RhSF (space group P3m1, #156), missing Rh atom (v(Rh)) by HSE06 (remark: further charges may be stable) → trap level Et − Ev (0/-) 0.96 eV, trap depth Ec − Et (0/-) 1.09 eV, trap level Et − Ev (-/2-) 2.02 eV, trap depth Ec − Et (-/2-) 0.02 eV
Y2In2S (space group R-3m, #166) by HSE06 → volume 26.4 Å3/atom
LiCa2AcSe4 (space group P2/m) by r2SCAN+rVV10 → effective electron mass m*e (∥ [101]) 0.31 m_0, effective mass of electrons along the crystallographic b axis 0.32 m_0, effective electron mass m*e (∥ [10−1]) 3.2 m_0
AgHg2InTe4 (space group I-42m, #121), conduction-band electrons by r2SCAN+SOC (remark: The undoped crystal's own electrons and holes change the coefficient by 10 μV/K or more up to 10¹⁸ per cm³ at 300 K, up to 10¹⁸ at 600 K and up to 10¹⁹ at 900 K, and the second set's often at heavier doping and lower temperature too. Those values hang on the gap, and on giving electrons and holes the same relaxation time. r2SCAN usually makes a gap too narrow. HSE06 gives these bands a gap of 0.25 eV) → Seebeck coefficient α for a doping density of 1e+18/cm³ at 300 K -84 μV K⁻¹, Seebeck coefficient α for a doping density of 1e+19/cm³ at 300 K -42 μV K⁻¹